Simulation summary

Ca5Ge2As6 (space group Pbam) by r²SCAN => Ca-3d N(EF) per eV per Ca atom 0.010, Ge-4s N(EF) per eV per Ge atom 0.004, Ge-4p N(EF) per eV per Ge atom 0.003, As-4s N(EF) per eV per As atom 0.001, As-4p N(EF) per eV per As atom 0.058
CuCeGeH (space group P-3m1) by r²SCAN => Ce-5d N(EF) per eV per Ce atom 0.34, Ce-4f N(EF) per eV per Ce atom 1.77, Cu-3d N(EF) per eV per Cu atom 0.097, Ge-4s N(EF) per eV per Ge atom 0.007, Ge-4p N(EF) per eV per Ge atom 0.28, H-1s N(EF) per eV per H atom 0.027
Fe4WNb (space group F-43m) by r²SCAN => Nb-4d N(EF) per eV per Nb atom 0.68, W-5d N(EF) per eV per W atom 0.61, Fe-3d N(EF) per eV per Fe atom 0.49
BiSc7 (space group Fm-3m) by r²SCAN => Sc-3d N(EF) per eV per Sc atom 1.01, Bi-6s N(EF) per eV per Bi atom 0.003, Bi-6p N(EF) per eV per Bi atom 0.075
Ni3Cr2Sb(PO4)6 (space group R3) by r²SCAN+U => Ni-3d N(EF) per eV per Ni atom 0.48, Cr-3d N(EF) per eV per Cr atom 0.094, Sb-5s N(EF) per eV per Sb atom 0.001, Sb-5p N(EF) per eV per Sb atom 0.00, P-3p N(EF) per eV per P atom 0.008, O-2p N(EF) per eV per O atom 0.22
BaZn5Ga7 (space group Imm2) by r²SCAN => Ba-5d N(EF) per eV per Ba atom 0.35, Zn-3d N(EF) per eV per Zn atom 0.011, Ga-4s N(EF) per eV per Ga atom 0.11, Ga-4p N(EF) per eV per Ga atom 0.27
CoNb2Ti2 (space group I4/mmm) by r²SCAN => Ti-3d N(EF) per eV per Ti atom 0.80, Nb-4d N(EF) per eV per Nb atom 0.94, Co-3d N(EF) per eV per Co atom 0.26
Mn2YCaO6 (space group Pmn2_1) by r²SCAN+U => Ca-3d N(EF) per eV per Ca atom 0.007, Y-4d N(EF) per eV per Y atom 0.015, Mn-3d N(EF) per eV per Mn atom 0.38, O-2p N(EF) per eV per O atom 0.090
Co5MnCr2 (space group I4/mmm) by r²SCAN => Cr-3d N(EF) per eV per Cr atom 0.62, Mn-3d N(EF) per eV per Mn atom 0.50, Co-3d N(EF) per eV per Co atom 0.85
RuMnY (space group Imma) by r²SCAN => Y-4d N(EF) per eV per Y atom 0.57, Mn-3d N(EF) per eV per Mn atom 0.41, Ru-4d N(EF) per eV per Ru atom 0.82
InAuNi2 (space group Fm-3m) by r²SCAN => Ni-3d N(EF) per eV per Ni atom 0.73, Au-5d N(EF) per eV per Au atom 0.11, In-5s N(EF) per eV per In atom 0.051, In-5p N(EF) per eV per In atom 0.35
BaAg4Zn2 (space group I4/mmm) by r²SCAN => Ba-5d N(EF) per eV per Ba atom 0.76, Ag-4d N(EF) per eV per Ag atom 0.029, Zn-3d N(EF) per eV per Zn atom 0.005
Mn2YBC (space group Cm) by r²SCAN => Y-4d N(EF) per eV per Y atom 0.18, Mn-3d N(EF) per eV per Mn atom 0.44, B-2p N(EF) per eV per B atom 0.14, C-2p N(EF) per eV per C atom 0.10
IrSc2Si (space group P2_1/m) by r²SCAN => Sc-3d N(EF) per eV per Sc atom 0.41, Ir-5d N(EF) per eV per Ir atom 0.30, Si-3p N(EF) per eV per Si atom 0.41
BaAu4Sn (space group C2/m) by r²SCAN => Ba-5d N(EF) per eV per Ba atom 0.48, Au-5d N(EF) per eV per Au atom 0.079, Sn-5s N(EF) per eV per Sn atom 0.045, Sn-5p N(EF) per eV per Sn atom 0.72
Ba2Te2Se5 (space group Imma) by r²SCAN+rVV10 => Ba-5d N(EF) per eV per Ba atom 0.025, Te-5s N(EF) per eV per Te atom 0.024, Te-5p N(EF) per eV per Te atom 0.48, Se-4p N(EF) per eV per Se atom 0.15